| Crystal | Space group | Method | Remark | Magnetic moment [μB/formula unit] |
|---|---|---|---|---|
| CsLi2Au3S3 | Pmma, no. 51 | r2SCAN+rVV10 | - | 0.00 |
| γ-cobalt metavanadate | - | r2SCAN+U | the magnetic order is undecided | 3.00 |